Simulation summary

Calculations on Sr3CaFe4O12 (Amm2) with r2SCAN meta-GGA yield a saturation magnetic polarisation J<sub>s</sub> of 0.81 T and a spin polarisation P(E<sub>F</sub>) of 5 %.
With r²SCAN+U, we obtain for monoclinic Rb<sub>2</sub>KPuF<sub>6</sub> (P2<sub>1</sub>/c, monoclinic) a saturation magnetic polarisation J<sub>s</sub> of 0.28 T.
With r²SCAN+U, we obtain for NaMgPuCl6 (P-31c) a saturation magnetic polarisation J<sub>s</sub> of 0.24 T.
With r2SCAN meta-GGA, we obtain for monoclinic Na<sub>3</sub>EuF<sub>7</sub> (Cm, monoclinic) a saturation magnetic polarisation J<sub>s</sub> of 0.37 T.
Calculations on rhombohedral Rb<sub>6</sub>NbI<sub>12</sub> (R-3, rhombohedral) with r²SCAN+rVV10 yield a saturation magnetic polarisation J<sub>s</sub> of 0.011 T and a spin polarisation P(E<sub>F</sub>) of -100 %.
With r2SCAN meta-GGA, we obtain for YNi11Si (C2/m) a saturation magnetic polarisation J<sub>s</sub> of 0.39 T and a spin polarisation P(E<sub>F</sub>) of -62 %.
Calculations on CuNiMnTe3 (P21/m) with r²SCAN+rVV10 yield a saturation magnetic polarisation J<sub>s</sub> of 0.25 T and a spin polarisation P(E<sub>F</sub>) of 28 %.
Calculations on tetragonal TiCoPdZn (P4mm, tetragonal) with r2SCAN meta-GGA yield a saturation magnetic polarisation J<sub>s</sub> of 0.21 T and a spin polarisation P(E<sub>F</sub>) of 44 %.
Calculations on K5V3Br12 (P-62m) with r²SCAN+U+rVV10 yield a saturation magnetic polarisation J<sub>s</sub> of 0.16 T and a spin polarisation P(E<sub>F</sub>) of 100 %.
With r²SCAN+rVV10, we obtain for monoclinic KZnTiSe3 (P21/m, no. 11) a saturation magnetic polarisation J<sub>s</sub> of 0.079 T and a spin polarisation P(E<sub>F</sub>) of 100 %.
With r2SCAN meta-GGA, we obtain for Ca2YbReO6 (P21/c) a saturation magnetic polarisation J<sub>s</sub> of 0.092 T and a spin polarisation P(E<sub>F</sub>) of 100 %.
Calculations on orthorhombic W<sub>3</sub>CrB<sub>4</sub> (Amm2, orthorhombic) with r2SCAN meta-GGA yield a saturation magnetic polarisation J<sub>s</sub> of 0.27 T and a spin polarisation P(E<sub>F</sub>) of 4 %.